Calculated properties

At the r²SCAN+U level, CoNiY2O6 in R-3, rhombohedral shows an E_above_hull of 49 meV per atom and a ρ of 6.13 g/cc.
At the r²SCAN+rVV10 level, C9H4BrN3S2 in P21/c, monoclinic shows an E_above_hull of 338 meV per atom, an atomization energy per atom of 5.16 eV atom⁻¹ and a ρ of 2.04 g/cc.
According to r²SCAN+U, RbSrNpCl6 in P-31c has an E_above_hull of 60 meV per atom and a ρ of 3.14 g/cc.
At the r²SCAN+rVV10 level, Bi2SnS4 in Pnma shows an E_above_hull of 21 meV per atom, an atomization energy per atom of 3.43 eV atom⁻¹, a ρ of 6.37 g/cc and a ΔE_f with SOC of -0.358 eV atom⁻¹.
At the r2SCAN level, Ag2Se in Cmcm, orthorhombic shows an E_above_hull of 18 meV per atom, an atomization energy per atom of 2.87 eV atom⁻¹ and a ρ of 7.12 g/cc. When Ag2Se (P212121) is measured, the cohesive energy is 2.91 eV per atom (heats of formation). When Ag2Se (orthorhombic, P212121) is measured, the density is 8.2 g/cm³.
At the r²SCAN+rVV10 level, SnKCsI4 in I4mm, tetragonal shows an E_above_hull of 75 meV per atom, an atomization energy per atom of 2.74 eV atom⁻¹, a ρ of 3.87 g/cc and a ΔE_f with SOC of -1.157 eV atom⁻¹.
At the r²SCAN+rVV10 level, MgCaSrSbAs in Cmc21, orthorhombic shows an E_above_hull of 74 meV per atom, an atomization energy per atom of 3.49 eV atom⁻¹, a ρ of 3.95 g/cc and a ΔE_f with SOC of -1.129 eV atom⁻¹.
According to r²SCAN+rVV10, PtNa2Br6 in R-3, rhombohedral has an E_above_hull of 6 meV per atom, an atomization energy per atom of 2.92 eV atom⁻¹, a ρ of 4.84 g/cc and a ΔE_f with SOC of -1.001 eV atom⁻¹. As measured, PtNa2Br6 (phase not stated) has a formation enthalpy of -221.8 kcal/mol (298 K).
At the r²SCAN+rVV10 level, Rb3HoTm2S6 in C2/m (remark: 4f levels left out) shows an E_above_hull of 0.0 meV per atom and a ρ of 5.02 g/cc.
According to r²SCAN+rVV10, C3H6O2 in Pnma has an E_above_hull of 177 meV per atom, an atomization energy per atom of 4.36 eV atom⁻¹ and a ρ of 1.38 g/cc.
According to r²SCAN+U, ULiF5 in I41/a, tetragonal has an E_above_hull of 0.0 meV per atom and a ρ of 6.28 g/cc.
According to r²SCAN+rVV10, Nb3Tl2Cl9 in C2/m, monoclinic has an E_above_hull of 0.0 meV per atom, an atomization energy per atom of 4.15 eV atom⁻¹, a ρ of 4.78 g/cc and a ΔE_f with SOC of -1.497 eV atom⁻¹.
According to r²SCAN+U, GaCo2Li3O6 in P-3m1, trigonal has an E_above_hull of 19 meV per atom and a ρ of 5.12 g/cc.
At the r²SCAN+rVV10 level, MgCa2Br6 in C2/m, monoclinic shows an E_above_hull of 16 meV per atom, an atomization energy per atom of 3.77 eV atom⁻¹ and a ρ of 3.54 g/cc.
According to r2SCAN, Cs2Pa3IrO12 in C2/m has an E_above_hull of 51 meV per atom, an atomization energy per atom of 6.14 eV atom⁻¹, a ρ of 6.37 g/cc and a ΔE_f with SOC of -2.733 eV atom⁻¹.
According to r²SCAN+rVV10, NpPbKCl6 in P-31c, trigonal has an E_above_hull of 83 meV per atom, an atomization energy per atom of 3.93 eV atom⁻¹, a ρ of 3.92 g/cc and a ΔE_f with SOC of -1.995 eV atom⁻¹.
According to r²SCAN+rVV10, CdLaKBr6 in P-31c, trigonal has an E_above_hull of 71 meV per atom, an atomization energy per atom of 3.47 eV atom⁻¹ and a ρ of 3.97 g/cc.
At the r2SCAN level, ZnPd3O6 in Cmmm shows an E_above_hull of 0.0 meV per atom, an atomization energy per atom of 3.85 eV atom⁻¹ and a ρ of 7.28 g/cc.
According to r²SCAN+U, IrGaMnO6 in C2/c, monoclinic has an E_above_hull of 135 meV per atom, a ρ of 7.39 g/cc and a ΔE_f with SOC of -1.452 eV atom⁻¹.
At the r²SCAN+rVV10 level, Cs2ThCl4F2 in C2/m shows an E_above_hull of 63 meV per atom, an atomization energy per atom of 4.65 eV atom⁻¹, a ρ of 4.21 g/cc and a ΔE_f with SOC of -2.992 eV atom⁻¹.
At the r2SCAN level, PtOsZr2Sb2 in I-42d, tetragonal shows an E_above_hull of 0.0 meV per atom, an atomization energy per atom of 5.98 eV atom⁻¹, a ρ of 10.48 g/cc and a ΔE_f with SOC of -0.921 eV atom⁻¹.
According to r2SCAN, Na6Si2S7 in C2/c has an E_above_hull of 0.0 meV per atom, an atomization energy per atom of 3.68 eV atom⁻¹ and a ρ of 2.07 g/cc.
At the r2SCAN level, TiO2(H) shows an E_above_hull of 65 meV per atom, an atomization energy per atom of 6.72 eV atom⁻¹ and a ρ of 3.45 g/cc. Measurements on it find a density of 3.46 g/cm³ (hollandite TiO2(H)). Measurements on TiO2 (phase not stated) find a cohesive energy of 6.62 eV per atom.
At the r2SCAN level, RuPbF6 in P-1, triclinic shows an E_above_hull of 14 meV per atom, an atomization energy per atom of 4.02 eV atom⁻¹, a ρ of 5.66 g/cc and a ΔE_f with SOC of -2.171 eV atom⁻¹.